## CdHgZn6Te7Se (Cm)
MACE-MPA-0 (machine-learned potential) results
cell volume: 983.1 Å³
number of atoms in the cell: 32

## BaCe2MnS5 (I4/mcm)
r2SCAN results
cell volume (Z = 4): 867.2 Å³

## MnRuAs (P-62m)
LAK results
unit cell volume: 137.6 Å³
number of formula units Z: 3

## IrPd6Pt18Cu7 (R32)
r2SCAN results
conventional cell volume (hexagonal axes, Z = 3): 1388 Å³

## Ca3In2N4 (C2/c)
PET-MAD-S 1.6+D3(BJ) (machine-learned potential) results
cell volume V (36 atoms): 558.0 Å³
volume per atom: 15.50 Å³

## Pb(SCN)Cl (P-1)
r2SCAN results
unit cell volume: 228.2 Å³
number of atoms in the cell: 10

## TiW3B4 (Amm2)
r2SCAN results
cell volume V (16 atoms): 164.3 Å³

## Hf2Ti2MoN5 (R3m)
LDA results
unit cell volume (hexagonal axes, Z = 3): 302.5 Å³
volume per atom: 10.08 Å³

## TiZrSi2O8 (I-4m2)
PBEsol results
unit cell volume: 248.1 Å³
number of atoms in the cell: 24

## CrVO4-type InPO4
r2SCAN results
conventional cell volume: 293.5 Å³
number of atoms in the cell: 24
volume per atom: 12.23 Å³

## B20 PdGa
r2SCAN-L results
cell volume V: 121.3 Å³
number of atoms in the cell: 8

## Al2PN (P-4m2)
r2SCAN results
volume of the unit cell: 59.20 Å³
number of atoms in the cell: 4

## TlLuS2 (P63/mmc)
r2SCAN+rVV10 results
unit cell volume (Z = 2): 196.2 Å³
volume per atom: 24.52 Å³

## CuAlSTe (Ama2)
PBEsol results
remark: doubtful: it relaxed to a cell whose proportions differ from the given one's by over 8%
unit cell volume: 711.9 Å³
number of formula units Z: 8

## CsRb2Ag3P2 (R-3m)
r2SCAN results
volume of the unit cell (hexagonal axes, Z = 3): 707.3 Å³

## Ti2Mo3Si4 (P21/c)
r2SCAN results
unit-cell volume: 263.9 Å³
number of atoms in the cell: 18
volume per atom: 14.66 Å³